Calculated properties

At the BEEF-vdW level, Cs2LiMnI6 (space group P-3m1) shows a density of states N(E) averaged over approximately E_F ± 0.2 eV of 0.345 states/eV per atom, a spin polarization near the Fermi level of 99.56 % and a largest local magnetic moment (spin contribution) of 3.989 μB. According to LDA, Ni2AuAl (space group F-43m) has a density of states N(E) averaged over approximately E_F ± 0.2 eV of 0.569 states/eV per atom and an average Fermi velocity of 5.619 10⁵ m/s.